First-principles data

Formula	Symmetry	System	Functional	Result
ordered Ge0.25Si0.75	P-4m2, tetragonal	p-type transport	PBEsol on HSE06 bands + SOC	drift mobility at 300 K 1100 cm²/(V s); weighted mobility at 300 K 370 cm²/(V s); diffusion coefficient at 300 K 28 cm²/s; momentum relaxation time at 300 K 240 fs; acoustic branches share of resistance to nearest 5 percent 40; conductivity mass at 300 K 0.37 m_e
chalcopyrite-type ZnSiP2	-	negative charge carriers (e⁻)	PBEsol on HSE06 bands	drift mobility at 300 K (a) 890 cm²/(V s); drift mobility at 300 K (c) 310 cm²/(V s)